First-principles data

With r2SCAN, we obtain for intermetallic AuMn (Pm-3m) (remark: not the ground state) a unit cell volume (Z = 1) of 33.03 Å³. With PBEsol, we obtain for B2 Mn2 Si1 (Cmmm) a unit-cell volume of 83.40 Å³ and a number of atoms in the cell of 10. Calculations on Au2 Se2 Si1 Te2 Zn1 (C2) with r2SCAN yield a conventional cell volume (Z = 2) of 422.6 Å³ and a volume per atom of 26.41 Å³. With MS-PBEl, we obtain for Pb2Cd3SnSe6 (P3m1) a unit cell volume of 311.3 Å³, a number of atoms in the cell of 12 and a volume per atom of 25.94 Å³. Calculations on NiBeP (F-43m) with r2SCAN yield a unit cell volume (12 atoms) of 134.6 Å³ and a volume per atom of 11.22 Å³. Calculations on calcium magnesium sulfide (CaMgS2) (Cmcm) with HSE06 yield a unit cell volume (Z = 4) of 356.6 Å³ and a volume per atom of 22.29 Å³. Calculations on Nb6VAl (Cmmm) with PET-MAD-S 1.6 (machine-learned potential) yield a unit cell volume of 276.8 Å³ and a number of formula units Z of 2. Calculations on titanium chromium aluminum carbide (Ti4CrAlC2) (P-6m2) with MACE-MPA-0 (machine-learned potential) yield a conventional cell volume (8 atoms) of 109.5 Å³ and a volume per atom of 13.68 Å³. With SevenNet-0 (machine-learned potential), we obtain for intermetallic MoIr8 (I4/mmm) a unit cell volume (18 atoms) of 263.9 Å³. With PET-OMAD-S (machine-learned potential), we obtain for Na6 O8 Si1 W1 (P2) a unit cell volume (Z = 1) of 189.1 Å³. Calculations on Ba1 O6 Pt1 Te1 (P312) with r²SCAN+D3(BJ) yield a cell volume V (Z = 1) of 138.1 Å³. Calculations on Ag2 Fe1 O8 Rb1 V2 (P-3) with r²SCAN+U yield a unit cell volume of 192.1 Å³ and a number of formula units Z of 1. Calculations on silver mercury gallium sulfide (AgHg2GaS4) (I-42m) with r2SCAN yield a unit cell volume of 379.5 Å³ and a number of atoms in the cell of 16. Calculations on rocksalt strontium monosulfide (Fm-3m) with PBEsol yield a volume of the conventional unit cell of 213.5 Å³ and a number of formula units Z of 4. With r2SCAN, we obtain for intermetallic Mo2Ru (Cmme) a volume of the conventional unit cell of 180.5 Å³, a number of atoms in the cell of 12 and a volume per atom of 15.04 Å³. With r2SCAN, we obtain for intermetallic Nb5Bi2 (I4/mmm) a conventional cell volume (14 atoms) of 310.2 Å³ and a volume per atom of 22.16 Å³. Calculations on intermetallic LiGd2ZnIn2 (P-6m2) with PET-OMat-S (machine-learned potential) yield a unit cell volume (6 atoms) of 143.5 Å³. With PET-OMAD-S (machine-learned potential), we obtain for Ge2N2O (Cmc21) a cell volume of 276.4 Å³ and a number of atoms in the cell of 20. Calculations on Al1 Ge1 P1 Sr2 (P21/m) with PBEsol yield a unit cell volume (10 atoms) of 276.6 Å³. Calculations on CuCo2 (P-3m1) with PBEsol yield a conventional cell volume (Z = 1) of 32.12 Å³. With r²SCAN+rVV10, we obtain for thallium titanium tungsten selenide (Tl2TiW2Se6) (P-62m) a unit cell volume (11 atoms) of 253.6 Å³. With r2SCAN, we obtain for Al3 Ga2 P1 Sb4 (R3m) a cell volume (hexagonal axes, 30 atoms) of 819.1 Å³. With r2SCAN, we obtain for Ni5Rh2 (C2/c) a unit cell volume of 326.5 Å³ and a number of atoms in the cell of 28. With EAM (force field), we obtain for intermetallic Mo3Pt (Pm-3m) a volume of the conventional unit cell of 66.40 Å³ and a number of formula units Z of 1.